Simulation summary

* MgGeAs2 (R-3m): SevenNet-l3i5 (machine-learned potential) unit cell volume (hexagonal axes) 244.2 Å³, number of formula units Z 3
* hcp Cd: r2SCAN+D3(BJ) unit cell volume 41.85 Å³, number of atoms in the cell 2
* Fe<sub>3</sub>TiO<sub>6</sub> (P1): r2SCAN+U unit cell volume 211.4 Å³, number of formula units Z 2
* TiCl2Br2 (Cmmm): PBE+D3(BJ) unit cell volume (10 atoms) 352.9 Å³
* AgNi<sub>2</sub>F<sub>6</sub> (P2<sub>1</sub>/c): r2SCAN+U unit cell volume (18 atoms) 219.8 Å³
* V<sub>2</sub>Pt<sub>3</sub>Ir<sub>3</sub> (P-6m2): DFT-PBEsol unit cell volume 111.8 Å³, number of formula units Z 1, volume per atom 13.98 Å³
* SrRh2Ga2B (P4/mmm): DFT (r2SCAN) unit cell volume (Z = 1) 101.0 Å³
* Rb<sub>2</sub>NbO<sub>3</sub>F (I4mm): DFT-PBEsol unit cell volume (14 atoms) 229.2 Å³
* Cs<sub>3</sub>GeSe<sub>3</sub> (C2/c): r2SCAN+rVV10 unit cell volume 2062 Å³, number of formula units Z 8, volume per atom 36.82 Å³
* Zn<sub>2</sub>AsI (I-42d): hybrid DFT (HSE06) unit cell volume 447.5 Å³, number of formula units Z 4
* In<sub>3</sub>Se<sub>2</sub>S (Cm): PET-OMat-S+D3(BJ) (machine-learned potential) unit cell volume 678.8 Å³, number of formula units Z 4
* Na<sub>2</sub>CuClBr<sub>2</sub> (P3m1): RPBE+D3 unit cell volume 140.6 Å³, number of formula units Z 1
* CaZn2N2 (P63/mmc): DFT (r2SCAN) unit cell volume 123.2 Å³, number of formula units Z 2
* BN (P-6m2): DFT (LDA) unit cell volume (4 atoms) 34.61 Å³
* Mn2Pt6B (Fm-3m): DFT (r2SCAN) unit cell volume 524.5 Å³, number of atoms in the cell 36
* MnAl (Pnma): DFT (r2SCAN) unit cell volume 111.7 Å³, number of atoms in the cell 8
* Ga5P4As (I-4m2): PET-OMAD-S (machine-learned potential) unit cell volume 411.9 Å³, number of formula units Z 2, volume per atom 20.60 Å³
* Ba<sub>2</sub>MgIn<sub>3</sub> (Cm): PET-MAD-S 1.6 (machine-learned potential) unit cell volume (12 atoms) 394.3 Å³
* fcc Zr: DFT-PBEsol (remark: doubtful) unit cell volume (4 atoms) 89.10 Å³, volume per atom 22.27 Å³
* HfNb<sub>3</sub>CN<sub>3</sub> (Pm-3m): DFT-PBEsol unit cell volume 86.65 Å³, number of formula units Z 1
* Pt<sub>6</sub>GeGa<sub>2</sub> (P-6): optB88-vdW unit cell volume (9 atoms) 144.1 Å³, volume per atom 16.01 Å³
* ordered Cd<sub>0.5</sub>Hg<sub>0.5</sub>Te (Pmc2<sub>1</sub>): Stillinger-Weber (force field) unit cell volume 270.7 Å³, number of atoms in the cell 8, volume per atom 33.84 Å³
* La2AgPtO6 (C2/m): DFT (r2SCAN) unit cell volume (20 atoms) 277.0 Å³
* Ca<sub>2</sub>NH (R3m): SOGGA unit cell volume (hexagonal axes, Z = 3) 190.3 Å³
* ZnCd<sub>2</sub>Al<sub>3</sub>Bi<sub>3</sub>Te<sub>3</sub> (Cm): DFT (r2SCAN) unit cell volume 779.4 Å³, number of atoms in the cell 24, volume per atom 32.47 Å³
* Na<sub>2</sub>SnGeBr<sub>6</sub> (R3): DFT (r2SCAN) (remark: doubtful: this method may have relaxed the cell to another structure than the given one) unit cell volume (hexagonal axes) 1028 Å³, number of formula units Z 3, volume per atom 34.27 Å³
* Sr<sub>3</sub>Cu<sub>2</sub>Tc<sub>3</sub>O<sub>10</sub> (P-1): r2SCAN+U unit cell volume 881.3 Å³, number of formula units Z 4
* SrCoIn (Pnma): hybrid DFT (HSE06) unit cell volume (12 atoms) 273.6 Å³
* Ca<sub>2</sub>Co<sub>2</sub>NiGe<sub>5</sub> (Ibam): DFT (r2SCAN) unit cell volume (Z = 4) 654.4 Å³
* SnGe (Pmma): GFN1-xTB (tight binding) unit cell volume 113.2 Å³, number of formula units Z 2
* Pb<sub>6</sub>CdSe<sub>7</sub> (R-3m): DFT-PBEsol unit cell volume (hexagonal axes) 1153 Å³, number of formula units Z 3
* BaSrRu<sub>2</sub>O<sub>6</sub> (Amm2): revPBE unit cell volume 264.7 Å³, number of formula units Z 2